Formula, Space group, System, Theory, Remark, Formation energy with Fermi level at valence band top (charge 0) [eV]
C6H2PO2F5, P21, "Cl on F's site, site 2a at 0.22 0.74 0.64, in the growth that favours it most", r2SCAN+rVV10 with HSE06 band edges, "Its formation energy is below zero at every Fermi level, so either the crystal takes up this defect in bulk, or a competing phase that would limit it isn't listed", -0.15